First-principles data

| Formula | Symmetry | Functional | Remark | Net moment [μB/formula unit] |
|---|---|---|---|---|
| Y2MnZn4Ga3 | No. 115 | DFT-r2SCAN | another spin order may be lower | 3.98 |
| Pr2Pd4P3 | No. 119 | DFT-r2SCAN | 4f moments left out | 0.00 |
| TiBr2 | No. 164 | optB86b-vdW | in its own antiferromagnetic order | 0.00 |
| Sc9Te2 | Cmc21 | r²SCAN+rVV10 | - | 0.10 |
| PbReF6 | No. 166 | DFT-r2SCAN | another spin order may be lower | 3.00 |
| K5NaP2 | No. 187 | r²SCAN+rVV10 | - | 0.00 |
| CsY3HfZr4N9 | No. 156 | r²SCAN+rVV10 | - | 0.00 |
| ThCr2Si2-type SrPd2Sb2 | - | DFT-r2SCAN | - | 0.00 |
| Li2ThGe2 | No. 11 | DFT-r2SCAN | - | 0.00 |
| Fe2Co2PtNi | P-3m1 | DFT-PBEsol | another spin order may be lower | 9.67 |
| BaHgFeAs2 | F222 | DFT-PBE | - | 0.00 |
| MgSc2S4 | No. 36 | DFT-r2SCAN | - | 0.00 |
| TlYTe2 | No. 166 | r²SCAN+rVV10 | - | 0.00 |
| CoZn | P63/mmc | DFT-PBE | another spin order may be lower | 1.35 |
| WSiO5 | I4/m | r²SCAN+rVV10 | - | 0.00 |
| Ga2As2Te5 | No. 164 | r²SCAN+rVV10 | - | 0.00 |
| TaO(PO4) | No. 33 | DFT-r2SCAN | - | 0.00 |
| LiY7Cu16O32 | No. 1 | DFT-HSE06 | the magnetic order is undecided | 4.00 |
| Zn2MnFe3O8 | No. 12 | DFT-r2SCAN | - | 1.01 |
| BaSrLaFeO6 | No. 216 | DFT-PBEsol | not the ground state | 3.0 |
| Mn2Rh3Ga | No. 65 | DFT-r2SCAN | - | 0.00 |
| HfPdMn | No. 107 | HISS | - | 0.00 |
| FeCoAu4 | No. 6 | DFT-PBEsol | another spin order may be lower | 4.81 |
| Ba2SrVO5 | No. 140 | PBE+U | - | 0.00 |
| Mg3InB2 | No. 156 | DFT-r2SCAN | - | 0.00 |
| Ca2CrSbO6 | No. 12 | OFR2 | another spin order may be lower | 3.0 |
| Ta2CrFeRu2 | C2/m | mBEEF | doubtful: the run may have ended in a false, metastable or unconverged electronic or spin state; another spin order may be lower | 1.92 |
| Mn3ZnN | No. 221 | DFT (LDA) | other calculations of this phase find no net moment | 3.41 |
| V3Mn2Al2 | No. 166 | DFT-r2SCAN | doubtful; other calculations of this phase find no net moment | 2.54 |
| NbIr3Ga2 | No. 12 | DFT-PBEsol | - | 0.00 |
| Bi2HgS4 | No. 12 | r²SCAN+rVV10 | - | 0.00 |
| Sc3Hf3CoGa2 | No. 189 | DFT-PBE | - | 0.00 |